{"formula": "IrLi", "sg": "P6̄m2", "xc": "AM05", "remark": "doubtful", "mean Fermi speed [10⁵ m/s]": 4.915}
{"formula": "TiS", "sg": "P6₃/mmc", "xc": "hybrid DFT (HSE06)", "mean Fermi speed [10⁵ m/s]": 3.254}